First-principles data

Calculations on BeGeF6 (space group R-3) with DFT (r2SCAN) yield a calculated density of 4.15 g/cm³, an E_compound − E_competing phases of 49 meV atom⁻¹ and an energy of cohesion of 4.48 eV/atom.
With DFT (r2SCAN), we obtain for PtNi2Si (space group I4/mcm) a calculated density of 11.83 g/cm³, an E_compound − E_competing phases of 19 meV atom⁻¹, an energy of cohesion of 5.40 eV/atom and a total DOS at the Fermi energy of 0.27 per eV per atom.
With DFT (r2SCAN), we obtain for alpha-trisilicon tetranitride a calculated density of 3.19 g/cm³, an E_compound − E_competing phases of -497 meV atom⁻¹ and an energy of cohesion of 6.02 eV/atom. Experiment gives Si3N4 (P31c) a density of 3.19 g/cm³ (α, powder, X-ray density, X-ray diffraction) and a cohesive energy of 3993.2 kJ/mol (α).
With r2SCAN+rVV10, we obtain for amorphous Zn56Si24In12Ga8 oxide (remark: a learned potential made the glass) a mass density (ρ) of 4.795 g/cm³, a Young's modulus of 89.213 GPa, a mean cationic coordination number ⟨CN⟩ of 4.300, a mean bond length of 1.921 Å and an E_form of -2.060 eV/atom.
Calculations on RuNi2Ta (space group P4/mmm) with DFT (r2SCAN) yield a calculated density of 12.9 g/cm³.
Calculations on Zn2Mg3Se2Te3 (space group R3m) with DFT (r2SCAN) yield a calculated density of 4.285 g/cm³, an average nearest-neighbor distance of 2.601 Å, an a-axis length of 4.322 Å, a lattice parameter c of 53.49 Å and a Mg-site bond length averaged over the 4 nearest neighbours of 2.698 Å.
With DFT (r2SCAN), we obtain for C15 Os2U a calculated density of 19.30 g/cm³, an E_compound − E_competing phases of 42 meV atom⁻¹, an energy of cohesion of 7.37 eV/atom and a total DOS at the Fermi energy of 1.27 per eV per atom. In experiments on it, the density is 19.42 g/cm³ (MgCu2 type (C15), 297 K, X-ray powder diffraction).
With HSE06+D3, we obtain for GaAsSe4 (space group P-42c) a calculated density of 4.322 g/cm³, an average nearest-neighbor distance of 2.353 Å, an a-axis length of 6.250 Å, a lattice parameter c of 9.059 Å and an As-site bond length averaged over the 4 nearest neighbours of 2.340 Å.
Calculations on amorphous (In2O3)0.504(ZnO)0.271(SnO2)0.226 with r2SCAN+rVV10 (remark: a learned potential made the glass) yield a mass density (ρ) of 6.656 g/cm³, a Young's modulus of 106.077 GPa, a mean cationic coordination number ⟨CN⟩ of 5.397, a mean bond length of 2.120 Å and an E_form of -1.744 eV/atom.
With DFT (r2SCAN), we obtain for SnMo6S8 (space group R-3) a calculated density of 5.57 g/cm³, an E_compound − E_competing phases of 28 meV atom⁻¹, an energy of cohesion of 4.78 eV/atom and a total DOS at the Fermi energy of 0.70 per eV per atom.
With r2SCAN+rVV10, we obtain for amorphous Sn35In26Ga24Si15 oxide (remark: a learned potential made the glass) a mass density (ρ) of 5.73 g/cm³.
Calculations on AuAgCa2As2 (space group Amm2) with DFT (r2SCAN) yield a calculated density of 6.603 g/cm³, an average nearest-neighbor distance of 2.776 Å, an a-axis length of 7.906 Å, a lattice constant b of 8.863 Å and a lattice parameter c of 15.36 Å.
Calculations on ZrSc8N6 (space group R-3) with DFT (r2SCAN) yield a calculated density of 4.16 g/cm³, an E_compound − E_competing phases of 30 meV atom⁻¹, an energy of cohesion of 6.18 eV/atom and a total DOS at the Fermi energy of 0.33 per eV per atom.
Calculations on Sc5Zr3N8 (space group R-3m) with DFT (r2SCAN) yield a calculated density of 5.45 g/cm³, an E_compound − E_competing phases of 3 meV atom⁻¹, an energy of cohesion of 6.85 eV/atom and a total DOS at the Fermi energy of 0.21 per eV per atom.
Calculations on LaCeInGe2 (space group Cmmm) with DFT-PBEsol yield a calculated density of 7.369 g/cm³, an average nearest-neighbor distance of 2.827 Å, an a-axis length of 10.44 Å, a lattice constant b of 10.66 Å, a lattice parameter c of 4.364 Å and an average distance from La to its 15 nearest neighbors of 3.477 Å.
Calculations on amorphous (ZrO2)0.52(GeO2)0.48 with r2SCAN+rVV10 (remark: a learned potential made the glass) yield a mass density (ρ) of 4.841 g/cm³, a Young's modulus of 98.538 GPa, a mean cationic coordination number ⟨CN⟩ of 5.470, a mean bond length of 1.992 Å and an E_form of -2.718 eV/atom.
With DFT-PBEsol, we obtain for MoScBC (space group Cmcm) a calculated density of 6.06 g/cm³ and a total DOS at the Fermi energy of 0.29 per eV per atom.
With DFT (r2SCAN), we obtain for PtAgC (space group P-3) a calculated density of 13.62 g/cm³, an E_compound − E_competing phases of 204 meV atom⁻¹, an energy of cohesion of 5.24 eV/atom and a total DOS at the Fermi energy of 0.29 per eV per atom.
With DFT (r2SCAN), we obtain for Ti3NbMn6Al2 (space group P3m1) a calculated density of 5.87 g/cm³, an energy of cohesion of 4.13 eV/atom and a total DOS at the Fermi energy of 0.76 per eV per atom.
Calculations on Ni7W (space group P-6m2) with DFT-PBEsol yield a calculated density of 11.27 g/cm³, an average nearest-neighbor distance of 2.473 Å, an a-axis length of 4.996 Å, a lattice parameter c of 4.054 Å and a W-site bond length averaged over the 12 nearest neighbours of 2.500 Å.
Calculations on Ta2MnFe3 (space group P63/mmc) with DFT (r2SCAN) yield a calculated density of 11.97 g/cm³, an E_compound − E_competing phases of 26 meV atom⁻¹, an energy of cohesion of 5.60 eV/atom and a total DOS at the Fermi energy of 0.76 per eV per atom.
Calculations on TaSn2Ba3KO10 (space group P4/nmm) with DFT (r2SCAN) yield a calculated density of 6.80 g/cm³, an E_compound − E_competing phases of 4 meV atom⁻¹ and an energy of cohesion of 5.61 eV/atom.
Calculations on amorphous Co63Cr20Zr17 with DFT (r2SCAN) (remark: a learned potential made the glass) yield a mass density (ρ) of 7.91 g/cm³.
Calculations on amorphous (In2O3)0.227(ZnO)0.454(MgO)0.319 with r2SCAN+rVV10 (remark: a learned potential made the glass) yield a mass density (ρ) of 5.575 g/cm³, a Young's modulus of 105.536 GPa, a mean cationic coordination number ⟨CN⟩ of 4.754, a mean bond length of 2.065 Å and an E_form of -1.941 eV/atom.